Calculated properties

Compound  Symmetry  Case  Theory  Seebeck coefficient without doping at 300 K on which both models of scattering agree [μV/K]
Li2TbTl  #225  temperature: 300  PBEsol  0
ordered Na0.5Li0.5HgAs  #164  temperature: 300  r2SCAN  -31
BaCaGe  #129  temperature: 300  r2SCAN  -211
TbTaRu2  #225  temperature: 300  r2SCAN  -4